LaCu2Al2 (I4/mmm)
functional: r²SCAN
optical dielectric constant (real part, 633 nm): -3.6
imaginary relative permittivity (2nk) at 633 nm: 8.9

Ni8As2P (Immm)
functional: r²SCAN
optical dielectric constant (real part, 633 nm): -4.8
imaginary relative permittivity (2nk) at 633 nm: 19

tetragonal Ge1 Ru1 Sm1 (P4/nmm, #129)
functional: r²SCAN
optical dielectric constant (real part, 633 nm): 6.0
imaginary relative permittivity (2nk) at 633 nm: 14

trigonal Ir1 Ni2 Zn3 (P-3m1, #164)
functional: r²SCAN
optical dielectric constant (real part, 633 nm): -6.4
imaginary relative permittivity (2nk) at 633 nm: 19

hexagonal Ge2 In3 La3 Ru1 (P-62m, #189)
functional: r²SCAN
optical dielectric constant (real part, 633 nm): 12
imaginary relative permittivity (2nk) at 633 nm: 22

cubic Fe1 Pt1 Rh1 Zn1 (F-43m, #216)
functional: r²SCAN
optical dielectric constant (real part, 633 nm): 5.4
imaginary relative permittivity (2nk) at 633 nm: 24